Calculated properties

| crystal | symmetry | experiment | functional | result |
|---|---|---|---|---|
| Ba2Sr8Ir | C2/m | - | DFT-r2SCAN | E$_{hull}$ 46 meV atom⁻¹; E$_{coh}$ 2.38 eV per atom; crystal density 3.22 g/cm3 |
| tetragonal Mo$_{2}$NpNaO$_{8}$ | I$\bar{4}$, No. 82 | - | DFT-r2SCAN | E$_{hull}$ 0.0 meV atom⁻¹; E$_{coh}$ 5.84 eV per atom; crystal density 6.03 g/cm3; DFT+SOC formation energy -2.538 eV per atom |
| orthorhombic ZnRb$_{2}$Br$_{4}$ | Pnma, No. 62 | - | r2SCAN+rVV10 | E$_{hull}$ 0.0 meV atom⁻¹; E$_{coh}$ 2.95 eV per atom; crystal density 3.87 g/cm3 |
| CDO-type zeolite SiO$_{2}$ | Cmcm, No. 63 | SiO2 (amorphous, fused quartz glass): density = 2.2 g/cm³ (293 K); SiO2 (quartz, P3121): cohesive energy = 446 kcal/mol (298 K) | DFT-r2SCAN | E$_{hull}$ 36 meV atom⁻¹; E$_{coh}$ 6.43 eV per atom; crystal density 1.81 g/cm3 |
| NpH2Br | R-3m | - | r2SCAN+rVV10 | E$_{hull}$ 4 meV atom⁻¹; E$_{coh}$ 3.83 eV per atom; crystal density 7.85 g/cm3; DFT+SOC formation energy -1.015 eV per atom |
| Na2CoSe2 | Ibam | - | DFT-r2SCAN | E$_{hull}$ 0.0 meV atom⁻¹; E$_{coh}$ 3.29 eV per atom; crystal density 3.81 g/cm3 |
| orthorhombic RbPSe$_{6}$ | Pca2$_{1}$, No. 29 | - | r2SCAN+rVV10 | E$_{hull}$ 0.0 meV atom⁻¹; E$_{coh}$ 2.99 eV per atom; crystal density 4.25 g/cm3 |
| monoclinic CuV$_{2}$P$_{4}$O$_{14}$ | P2$_{1}$/c, No. 14 | - | r2SCAN+U | E$_{hull}$ 0.0 meV atom⁻¹; crystal density 3.15 g/cm3 |